First-principles data

PET-OMAD-S (machine-learned potential) gives monoclinic Ba₃Sr₃S₂Se₄ in C2 a volume of the conventional unit cell of 753.1 Å³ and a number of formula units Z of 2.
r²SCAN+SOC predicts that hexagonal Sc₄InAl in P6̄m2 has a volume of the conventional unit cell of 133.0 Å³, a number of formula units Z of 1 and a volume per atom of 22.16 Å³.
optB88-vdW predicts that B1 cadmium sulfide has a volume of the conventional unit cell (8 atoms) of 167.2 Å³.
DFT (r2SCAN) predicts that tetragonal PrCuAl₃ in I4mm has a volume of the conventional unit cell (10 atoms) of 191.0 Å³.
DFT (r2SCAN) gives orthorhombic LuCoBeSi in Cmc2₁ a volume of the conventional unit cell of 229.6 Å³ and a number of formula units Z of 4.
DFT (PBEsol) predicts that tetragonal Ba₅As₂OTe in P4/mmm has a volume of the conventional unit cell of 313.8 Å³ and a number of atoms in the cell of 9.
r²SCAN+D3(BJ)-ATM gives tetragonal YSc₂InN in P4/mmm a volume of the conventional unit cell (Z = 1) of 95.31 Å³.
rev-vdW-DF2 predicts that monoclinic TiNb₃SSe₇ in Pm has a volume of the conventional unit cell of 260.9 Å³ and a number of formula units Z of 1.